DFT results

[r2SCAN] Cs₂PtC₄N₄Br₂ [C2/c, no. 15]: unsigned quadrupole coupling constant (QCC) of Br = 503 MHz, highest pure quadrupole resonance frequency of bromine = 252 MHz
[r2SCAN+rVV10] Ag₂BaSbAs [P4/nmm, no. 129]: unsigned quadrupole coupling constant (QCC) of Sb = 50.0 MHz, highest pure quadrupole resonance frequency of antimony = 15.0 MHz, Vzz at the As nucleus = -19.2 ×10²¹ V/m², ηQ(As) = 0.00, unsigned quadrupole coupling constant (QCC) of As = 144 MHz, highest pure quadrupole resonance frequency of arsenic = 72.2 MHz
[r2SCAN+rVV10] SrPtH2Cl8 [P-1]: unsigned quadrupole coupling constant (QCC) of H = 0.092 MHz, highest pure quadrupole resonance frequency of hydrogen = 0.071 MHz
[r2SCAN+rVV10] SnRbI₂Br [P2₁/m, no. 11]: unsigned quadrupole coupling constant (QCC) of Br = 225 MHz, highest pure quadrupole resonance frequency of bromine = 112 MHz
[r2SCAN] In₂Ni₃Ti₂ [R-3m, no. 166]: unsigned quadrupole coupling constant (QCC) of In = 45.8 MHz, highest pure quadrupole resonance frequency of indium = 7.64 MHz
[r2SCAN] Sc₅Ge₂Bi₂ [Cmce, no. 64]: unsigned quadrupole coupling constant (QCC) of Bi = 112 MHz, highest pure quadrupole resonance frequency of bismuth = 18.0 MHz
[r2SCAN+U] FeLuCsO₃ [Cmcm, no. 63]: unsigned quadrupole coupling constant (QCC) of Lu = 1646 MHz, highest pure quadrupole resonance frequency of lutetium = 341 MHz, Vzz at the Fe nucleus = 25.5 ×10²¹ V/m², ηQ(Fe) = 0.33
[r2SCAN+U] RbU(BO3)2 [R-3]: unsigned quadrupole coupling constant (QCC) of B = 2.58 MHz, highest pure quadrupole resonance frequency of boron = 1.29 MHz, Vzz at the O nucleus = -5.57 ×10²¹ V/m², ηQ(O) = 0.96, unsigned quadrupole coupling constant (QCC) of O = 3.45 MHz, highest pure quadrupole resonance frequency of oxygen = 0.918 MHz
[r2SCAN] VMoP2 [P-3m1]: unsigned quadrupole coupling constant (QCC) of Mo = 1.93 MHz, highest pure quadrupole resonance frequency of molybdenum = 0.578 MHz, Vzz at the P nucleus = -2.13 ×10²¹ V/m², ηQ(P) = 0.00
[r2SCAN] NaAl(AsO4)F [C2/c]: unsigned quadrupole coupling constant (QCC) of Al = 6.00 MHz, highest pure quadrupole resonance frequency of aluminum = 1.74 MHz, Vzz at the As nucleus = -1.54 ×10²¹ V/m², ηQ(As) = 0.29, unsigned quadrupole coupling constant (QCC) of As = 11.6 MHz, highest pure quadrupole resonance frequency of arsenic = 5.89 MHz
[r2SCAN] BiAlNi₂Zr₂ [I-42d, no. 122]: unsigned quadrupole coupling constant (QCC) of Ni = 19.1 MHz, highest pure quadrupole resonance frequency of nickel = 10.8 MHz, Vzz at the Al nucleus = -0.44 ×10²¹ V/m², ηQ(Al) = 0.00, unsigned quadrupole coupling constant (QCC) of Al = 1.57 MHz, highest pure quadrupole resonance frequency of aluminum = 0.471 MHz
[r2SCAN] Co₂Sc₂Si [C2/c, no. 15]: unsigned quadrupole coupling constant (QCC) of Co = 6.87 MHz, highest pure quadrupole resonance frequency of cobalt = 1.45 MHz, Vzz at the Si nucleus = -3.08 ×10²¹ V/m², ηQ(Si) = 0.29